* Eu2H3Cl [P-3m1]: r2SCAN meta-GGA other spins edge below the valence band top 2.14 eV, other spins edge above the conduction band bottom 0.36 eV
* K3MnBrF6 [P4/mbm]: r2SCAN+U other spins edge below the valence band top 0.00 eV, other spins edge above the conduction band bottom 0.76 eV
* ZnCoPuO6 [P-31c]: r2SCAN+U other spins edge below the valence band top 0.02 eV, other spins edge above the conduction band bottom 0.32 eV
* CaNiIO6 [P312]: r2SCAN meta-GGA other spins edge below the valence band top 0.77 eV, other spins edge above the conduction band bottom 1.00 eV
* Ce2H2BrCl3 [P3m1]: r2SCAN+rVV10 other spins edge below the valence band top 2.46 eV, other spins edge above the conduction band bottom 0.83 eV
* NaCeBe2H8 [R-3]: r2SCAN meta-GGA other spins edge below the valence band top 2.17 eV, other spins edge above the conduction band bottom 0.61 eV
* La2CuFeO6 [P21/c]: r2SCAN+U other spins edge below the valence band top 0.51 eV, other spins edge above the conduction band bottom 1.70 eV
* KTl2CrBr6 [R-3]: r2SCAN+U+rVV10 other spins edge below the valence band top 0.23 eV, other spins edge above the conduction band bottom 1.49 eV
* Rb3EuSi2O7 [P63/mmc]: r2SCAN meta-GGA other spins edge below the valence band top 0.20 eV, other spins edge above the conduction band bottom 3.53 eV
* Cs3PuBr6 [P21/c]: r2SCAN+U other spins edge below the valence band top 1.15 eV, other spins edge above the conduction band bottom 1.71 eV
* NaGdAs2O7 [C2]: r2SCAN meta-GGA other spins edge below the valence band top 0.10 eV, other spins edge above the conduction band bottom 0.05 eV
* RbEuBr3 [I4/mcm]: r2SCAN+rVV10 other spins edge below the valence band top 3.80 eV, other spins edge above the conduction band bottom 0.10 eV
* KCu3P3O8F6 [C2/c]: r2SCAN+U other spins edge below the valence band top 0.09 eV, other spins edge above the conduction band bottom 2.67 eV
* NiRhTeO6 [P42nm]: r2SCAN+U other spins edge below the valence band top 0.15 eV, other spins edge above the conduction band bottom 0.83 eV
* RbTl2PuCl6 [P21/c]: r2SCAN+U other spins edge below the valence band top 1.17 eV, other spins edge above the conduction band bottom 1.49 eV
* neptunocene (C16H16Np): r2SCAN+rVV10 other spins edge below the valence band top 0.10 eV, other spins edge above the conduction band bottom 0.60 eV